formula  space group  functional  result
3R-MoS2  -  SevenNet-l3i5+D3(BJ) (machine-learned potential)  cell volume V (hexagonal axes) 156.1 Å³; number of formula units Z 3
Mg2Pd  Fm-3m  LDA  volume of the unit cell (Z = 4) 237.1 Å³